First-principles data

| compound | symmetry | case | method | result |
|---|---|---|---|---|
| BaTiF6 | R-3m | (11-20) surface, 11.1 Å film | HISS+SOC | computed energy gap 7.64 eV |
| R32 Ni3Se2(10-11) on Cmmm Ta5B6(111) | - | - | r²SCAN+rVV10 | work of separation 2.71 J/m2; shortest nearest-neighbour distance across the interface 1.92 Å; contact potential 0.224 eV |
| Pd3RhTi4 | P4/mmm, no. 123 | - | r2SCAN meta-GGA | B0 173 GPa |
| GeK2NpTe4 | P2/m, no. 10 | - | r²SCAN+rVV10 shifted to the HSE06 gap | computed excess of the optical onset over the energy gap 0.09 eV; photon energy hν at the 10 per micron onset of direct absorption 2.14 eV; direct contribution to the absorption coefficient at 589 nm 9.0 per μm; maximum theoretical PV efficiency for a 0.5-micrometer-thick absorber (direct absorption only) 27.5 % |
| Al2As2GaP | I-4m2, no. 119 | +2% uniaxial strain along [001], other dimensions held | GFN1-xTB (tight binding) | energy difference ΔE with respect to the unstrained lattice 2.502 meV per atom; σ (uniaxial, tension positive) 1.787 GPa |
| Pd2SbY5 | I4/mcm, no. 140 | - | r2SCAN meta-GGA | mean Y Bader volume 18.9 Å^3; mean Pd Bader volume 32.7 Å^3; mean Sb Bader volume 43.2 Å^3 |
| 4H-silicon carbide | - | defect pair of carbon on the silicon site and a titanium dopant on a silicon site (C_Si–Ti_Si) | HSE06 hybrid DFT | spin magnetic moment in the 0 charge state 0 Bohr magnetons; spin magnetic moment in the -1 charge state 1 Bohr magnetons |
| Ag5GdRa2S6 | C2/m, no. 12 | - | r2SCAN meta-GGA | cell volume per atom 24.1 Å³/atom |
| Cl12K2Sn5 | C2/m, no. 12 | - | r²SCAN+rVV10 | cell volume per atom 28.9 Å³/atom |
| CdCu4Zr | F-43m, no. 216 | - | r2SCAN meta-GGA | min. optical phonon freq. at Γ (imag. as negative) 116.6 1/cm |
| LuN2OTa | P2_1/c, no. 14 | on the lattice of LaTaN2O | HSE06 hybrid DFT | computed energy gap 2.71 eV |
| PdPtScZr | F-43m, no. 216 | - | r2SCAN meta-GGA | Re εr at 633 nm wavelength -7.9; Im(ε) at 633 nm 8.9 |
| BaMn2(P2O7)2 | P-1 | - | r²SCAN+U | average vibrational frequency of the barium atoms 87 1/cm; average vibrational frequency of the manganese atoms 281 1/cm; average vibrational frequency of the phosphorus atoms 637 1/cm; average vibrational frequency of the oxygen atoms 519 1/cm |
| Y2OH4 | R-3m | - | r²SCAN+D3(BJ) | E_f -1.45 eV/atom |
| YbCuSi | P63/mmc | - | r2SCAN meta-GGA | interband ε2 at 3 eV 2.4; interband ε2 at 5 eV 8.6 |
| AlNbV2 | Fm-3m, no. 225 | - | r2SCAN meta-GGA | ω_max 353 1/cm; highest Γ-point LO phonon wavenumber 353 1/cm; average phonon frequency ⟨ω⟩ 232 1/cm; equivalent Debye temperature for the first phonon frequency moment 446 K; largest phonon DOS gap 19 1/cm; energy of zero-point lattice vibrations 43.2 meV per atom |